First-principles data

Formula  Symmetry  Method  Remark  Net magnetic moment [μB per atom]
Pd₃Ca₅Sb₂  R-3m  DFT (PBEsol)  -  0.00
Ba₂LiNaH₆  R-3m  DFT (r2SCAN)  -  0.00
KHS  P4/nmm  DFT (r2SCAN)  -  0.00
Ta₃SI₆Br  P3m1  r2SCAN+rVV10  -  0.00
AlPt₃SrSi  P-6m2  DFT (PBE)  -  0.00
MoCl₂  C2/m  r2SCAN+U+rVV10  -  0.00
olivine-type Mg₂SiS₄  -  r2SCANh  -  0.00
MgTi2B2O2  R-3m  r2SCAN+rVV10  -  0.00
Sr₂BH₄I₃  Pm  DFT (LDA)  -  0.00
Hg₄Hf₆C₅  P-3m1  DFT (r2SCAN)  -  0.00
ZrS₃C₂N₂  P-1  r2SCAN+rVV10  -  0.00
CrFe₂S₄  Imma  DFT (r2SCAN)  -  0.36
Pt₂ZrSc  Fm-3m  DFT (r2SCAN)  -  0.00
Pd2SnPo  P-6m2  DFT (r2SCAN)  -  0.00
CuPdBaSb₂  I-4m2  r2SCAN+rVV10  -  0.00
AuK₂P  Cmcm  DFT (PBE)  -  0.00
Al₇Ca₄Sr₃  R-3m  DFT (r2SCAN)  -  0.00
Ag3Fe2O5  C2/m  r2SCAN+U  the magnetic order is undecided  0.00
HfSc₂LiC₂  P6₃/mmc  DFT (r2SCAN)  -  0.00
Cs2CuMnCl6  C2/m  DFT (r2SCAN)  -  0.40
RbOH  Cmc2₁  DFT (r2SCAN)  -  0.00
As  R3m  r2SCAN+rVV10  -  0.00
PbHg₃Mg₄  Im-3m  DFT (r2SCAN)  -  0.00
beta-RuNb  -  DFT (r2SCAN)  -  0.24
Ni₂NaS₂  I4/mmm  r2SCAN+rVV10  -  0.00
Si2O3Cl2  P321  BEEF-vdW  -  0.00
Mg₃CuO₄  C2/m  DFT (r2SCAN)  -  0.00
SnPtLa  P-62m  DFT (PBE)  -  0.00
UTeO6  Cmcm  HSE06+D3  -  0.00
TcIr7  Fm-3m  DFT (r2SCAN)  -  0.00
Tl2OsBr6  I4/mmm  r2SCAN+rVV10  -  0.00
OsLi₂Si  F-43m  DFT (r2SCAN)  -  0.00